AuPO4 [C2/c]
functional: Boltzmann equation in r2SCAN
share of the lattice thermal conductivity that is tunnelling between modes at 300 K by the Boltzmann equation in r2SCAN: 1.59 %
ratio of the best direction's lattice thermal conductivity to the worst's at 300 K by the Boltzmann equation in r2SCAN: 3.18
lattice thermal conductivity in its worst direction at 300 K by the Boltzmann equation in r2SCAN: 5.49 W/(m K)
mean width of the phonons, as a share of their frequency, at 300 K by the Boltzmann equation in r2SCAN: 1.32 %
mean lattice thermal conductivity in r2SCAN at 300 K: 11.9 W/(m K)

Li2CeAs2 [P-3m1, No. 164]
functional: Boltzmann equation in r2SCAN
share of the lattice thermal conductivity that is tunnelling between modes at 300 K by the Boltzmann equation in r2SCAN: 0.48 %
ratio of the best direction's lattice thermal conductivity to the worst's at 300 K by the Boltzmann equation in r2SCAN: 1.97
lattice thermal conductivity in its worst direction at 300 K by the Boltzmann equation in r2SCAN: 7.04 W/(m K)
mean width of the phonons, as a share of their frequency, in r2SCAN at 300 K: 0.9 %
mean lattice thermal conductivity in r2SCAN at 300 K: 11.59 W/(m K)

Ga4GeAs2Te [I-42m, No. 121]
functional: Boltzmann equation in r2SCAN+rVV10
share of the lattice thermal conductivity that is tunnelling between modes at 300 K by the Boltzmann equation in r2SCAN: 0.80 %
ratio of the best direction's lattice thermal conductivity to the worst's at 300 K by the Boltzmann equation in r2SCAN: 1.14
lattice thermal conductivity in its worst direction at 300 K by the Boltzmann equation in r2SCAN: 15.24 W/(m K)
mean width of the phonons, as a share of their frequency, at 300 K by the Boltzmann equation in r2SCAN: 0.69 %
mean lattice thermal conductivity in r2SCAN with dispersion forces at 300 K: 16.68 W/(m K)

AgCuCdSiTe4 [I-4, No. 82]
functional: Boltzmann equation in r2SCAN
share of the lattice thermal conductivity that is tunnelling between modes at 300 K by the Boltzmann equation in r2SCAN: 3.77 %
ratio of the best direction's lattice thermal conductivity to the worst's at 300 K by the Boltzmann equation in r2SCAN: 1.17
lattice thermal conductivity in its worst direction at 300 K by the Boltzmann equation in r2SCAN: 1.89 W/(m K)
mean width of the phonons, as a share of their frequency, at 300 K by the Boltzmann equation in r2SCAN: 2.84 %
mean lattice thermal conductivity at 300 K by the Boltzmann equation in r2SCAN: 2.10 W/(m K)

HfAs2S2 [P-3m1, No. 164]
functional: Boltzmann equation in r2SCAN+rVV10
share of the lattice thermal conductivity that is tunnelling between modes at 300 K by the Boltzmann equation in r2SCAN: 0.00 %
mean width of the phonons, as a share of their frequency, in r2SCAN with dispersion forces at 300 K: 1.5 %

La3GaO6 [Cmc21, No. 36]
functional: Boltzmann equation in r2SCAN
share of the lattice thermal conductivity that is tunnelling between modes at 300 K by the Boltzmann equation in r2SCAN: 11.50 %
ratio of the best direction's lattice thermal conductivity to the worst's at 300 K by the Boltzmann equation in r2SCAN: 1.66
lattice thermal conductivity in its worst direction at 300 K by the Boltzmann equation in r2SCAN: 2.52 W/(m K)
mean width of the phonons, as a share of their frequency, at 300 K by the Boltzmann equation in r2SCAN: 2.58 %
mean lattice thermal conductivity at 300 K by the Boltzmann equation in r2SCAN: 3.22 W/(m K)
mean lattice thermal conductivity in r2SCAN at 300 K in grains of 20 nm: 1.46 W/(m K)

Er2SeS2 [Immm, No. 71]
functional: Boltzmann equation in r2SCAN+rVV10
share of the lattice thermal conductivity that is tunnelling between modes at 300 K by the Boltzmann equation in r2SCAN: 1.23 %
ratio of the best direction's lattice thermal conductivity to the worst's at 300 K by the Boltzmann equation in r2SCAN: 1.82
lattice thermal conductivity in its worst direction at 300 K by the Boltzmann equation in r2SCAN: 4.59 W/(m K)
mean width of the phonons, as a share of their frequency, at 300 K by the Boltzmann equation in r2SCAN: 1.66 %
mean lattice thermal conductivity at 300 K by the Boltzmann equation in r2SCAN: 6.84 W/(m K)
mean lattice thermal conductivity in r2SCAN with dispersion forces at 300 K in grains of 20 nm: 2.32 W/(m K)

In4Se3S [P63mc]
functional: Boltzmann equation in r2SCAN+rVV10
share of the lattice thermal conductivity that is tunnelling between modes at 300 K by the Boltzmann equation in r2SCAN: 1.00 %
ratio of the best direction's lattice thermal conductivity to the worst's at 300 K by the Boltzmann equation in r2SCAN: 13.12
lattice thermal conductivity in its worst direction at 300 K by the Boltzmann equation in r2SCAN: 0.85 W/(m K)
mean width of the phonons, as a share of their frequency, at 300 K by the Boltzmann equation in r2SCAN: 0.80 %
mean lattice thermal conductivity at 300 K by the Boltzmann equation in r2SCAN: 7.68 W/(m K)

chalcopyrite MgGeP2
functional: Boltzmann equation in r2SCAN
share of the lattice thermal conductivity that is tunnelling between modes at 300 K by the Boltzmann equation in r2SCAN: 0.93 %
ratio of the best direction's lattice thermal conductivity to the worst's at 300 K by the Boltzmann equation in r2SCAN: 1.14
lattice thermal conductivity in its worst direction at 300 K by the Boltzmann equation in r2SCAN: 22.61 W/(m K)
mean width of the phonons, as a share of their frequency, at 300 K by the Boltzmann equation in r2SCAN: 0.67 %
mean lattice thermal conductivity in r2SCAN at 300 K: 23.69 W/(m K)

rhombohedral Lu6MoO12
functional: Boltzmann equation in r2SCAN
share of the lattice thermal conductivity that is tunnelling between modes at 300 K by the Boltzmann equation in r2SCAN: 15.16 %
ratio of the best direction's lattice thermal conductivity to the worst's at 300 K by the Boltzmann equation in r2SCAN: 1.37
lattice thermal conductivity in its worst direction at 300 K by the Boltzmann equation in r2SCAN: 2.82 W/(m K)
mean width of the phonons, as a share of their frequency, in r2SCAN at 300 K: 2.9 %
mean lattice thermal conductivity in r2SCAN at 300 K: 3.16 W/(m K)

ordered HfSe1.5S1.5 [Pm, No. 6]
functional: Boltzmann equation in r2SCAN+rVV10
share of the lattice thermal conductivity that is tunnelling between modes at 300 K by the Boltzmann equation in r2SCAN: 1.00 %
ratio of the best direction's lattice thermal conductivity to the worst's at 300 K by the Boltzmann equation in r2SCAN: 14.47
lattice thermal conductivity in r2SCAN with dispersion forces at 300 K in the worst direction: 1.14 W/(m K)
mean width of the phonons, as a share of their frequency, in r2SCAN with dispersion forces at 300 K: 1.1 %
mean lattice thermal conductivity at 300 K by the Boltzmann equation in r2SCAN: 8.22 W/(m K)

HfGeTe3 [Pnma, No. 62]
functional: Boltzmann equation in r2SCAN+rVV10
share of the lattice thermal conductivity that is tunnelling between modes at 300 K by the Boltzmann equation in r2SCAN: 5.15 %
ratio of the best direction's lattice thermal conductivity to the worst's at 300 K by the Boltzmann equation in r2SCAN: 8.41
lattice thermal conductivity in its worst direction at 300 K by the Boltzmann equation in r2SCAN: 0.43 W/(m K)
mean width of the phonons, as a share of their frequency, at 300 K by the Boltzmann equation in r2SCAN: 2.24 %
mean lattice thermal conductivity at 300 K by the Boltzmann equation in r2SCAN: 1.50 W/(m K)

CaGeTe2 [Pm, No. 6]
functional: Boltzmann equation in r2SCAN+rVV10
share of the lattice thermal conductivity that is tunnelling between modes at 300 K by the Boltzmann equation in r2SCAN: 1.45 %
ratio of the best direction's lattice thermal conductivity to the worst's at 300 K by the Boltzmann equation in r2SCAN: 1.79
lattice thermal conductivity in its worst direction at 300 K by the Boltzmann equation in r2SCAN: 2.94 W/(m K)
mean width of the phonons, as a share of their frequency, at 300 K by the Boltzmann equation in r2SCAN: 1.61 %
mean lattice thermal conductivity in r2SCAN with dispersion forces at 300 K: 3.97 W/(m K)

half-Heusler ThNiSn
functional: Boltzmann equation in r2SCAN
share of the lattice thermal conductivity that is tunnelling between modes at 300 K by the Boltzmann equation in r2SCAN: 1.76 %
ratio of the best direction's lattice thermal conductivity to the worst's at 300 K by the Boltzmann equation in r2SCAN: 1.00
lattice thermal conductivity in its worst direction at 300 K by the Boltzmann equation in r2SCAN: 6.58 W/(m K)
mean width of the phonons, as a share of their frequency, at 300 K by the Boltzmann equation in r2SCAN: 1.20 %
mean lattice thermal conductivity at 300 K by the Boltzmann equation in r2SCAN: 6.58 W/(m K)

ordered Mg0.25Hg0.25Zn0.5S [I-42m, No. 121]
functional: Boltzmann equation in r2SCAN
share of the lattice thermal conductivity that is tunnelling between modes at 300 K by the Boltzmann equation in r2SCAN: 3.44 %
ratio of the best direction's lattice thermal conductivity to the worst's at 300 K by the Boltzmann equation in r2SCAN: 1.38
lattice thermal conductivity in its worst direction at 300 K by the Boltzmann equation in r2SCAN: 2.82 W/(m K)
mean width of the phonons, as a share of their frequency, at 300 K by the Boltzmann equation in r2SCAN: 1.82 %
mean lattice thermal conductivity at 300 K by the Boltzmann equation in r2SCAN: 3.53 W/(m K)
mean lattice thermal conductivity in r2SCAN at 300 K in grains of 20 nm: 1.31 W/(m K)

GaTaO4 [C2/m]
functional: Boltzmann equation in r2SCAN
share of the lattice thermal conductivity that is tunnelling between modes at 300 K by the Boltzmann equation in r2SCAN: 4.70 %
ratio of the best direction's lattice thermal conductivity to the worst's at 300 K by the Boltzmann equation in r2SCAN: 1.63
lattice thermal conductivity in its worst direction at 300 K by the Boltzmann equation in r2SCAN: 7.09 W/(m K)
mean width of the phonons, as a share of their frequency, at 300 K by the Boltzmann equation in r2SCAN: 2.32 %
mean lattice thermal conductivity in r2SCAN at 300 K: 9.02 W/(m K)

SrGa2Ge2O8 [P21/c, No. 14]
functional: Boltzmann equation in r2SCAN
share of the lattice thermal conductivity that is tunnelling between modes at 300 K by the Boltzmann equation in r2SCAN: 14.93 %
ratio of the best direction's lattice thermal conductivity to the worst's at 300 K by the Boltzmann equation in r2SCAN: 1.27
mean width of the phonons, as a share of their frequency, at 300 K by the Boltzmann equation in r2SCAN: 1.81 %